Simulation summary

Formula  Space group  Method  Result
Hf₅GaSb₃  P6₃/mcm  PBE  cell volume V (18 atoms) 373.7 Å³
NpAsTe  P4/nmm  PBE  volume of the unit cell 152.3 Å³; number of atoms in the cell 6; volume per atom 25.39 Å³
MnPtF4  I4/mcm  PBE+U  volume of the unit cell 312.7 Å³; number of formula units Z 4; volume per atom 13.03 Å³
magnesium dititanate  Cmc2₁  GFN1-xTB (tight binding)  conventional cell volume (Z = 4) 319.7 Å³; volume per atom 9.992 Å³
V₂TaWC₄  C2/m  PET-OMat-S (machine-learned potential)  conventional cell volume (16 atoms) 160.0 Å³
NaGa₄  I4/mmm  r2SCAN+rVV10  unit cell volume (Z = 2) 193.0 Å³
La₂IrPdAs₂O₂  P4̄m2  r2SCAN  cell volume 148.5 Å³; number of formula units Z 1
TaV₂C  Cmcm  r2SCAN  unit-cell volume 201.8 Å³; number of atoms in the cell 16; volume per atom 12.61 Å³
InB₂P₃  Cmcm  LDA  conventional cell volume 430.7 Å³; number of formula units Z 4
alpha-germanium monoselenide  Pnma  rev-vdW-DF2  conventional cell volume 188.8 Å³; number of formula units Z 4; volume per atom 23.60 Å³
AlNbO4  P2/c  r2SCAN  cell volume 120.3 Å³; number of formula units Z 2
Li2Y2Ge2Mo9O24  P3m1  r2SCAN+rVV10  volume of the unit cell (Z = 1) 473.5 Å³
Nb3W2Mo  P4mm  r2SCAN  cell volume V 100.7 Å³; number of formula units Z 1
BST50  P4/mmm  PET-MAD-S 1.6 (machine-learned potential)  cell volume V 123.3 Å³; number of atoms in the cell 10; volume per atom 12.33 Å³
Ca6Au14NiGe7  Pm  PBE  volume of the unit cell (28 atoms) 569.0 Å³; volume per atom 20.32 Å³
Zn₃In₂Se₆  R3  PBEsol  conventional cell volume (hexagonal axes, 33 atoms) 823.7 Å³; volume per atom 24.96 Å³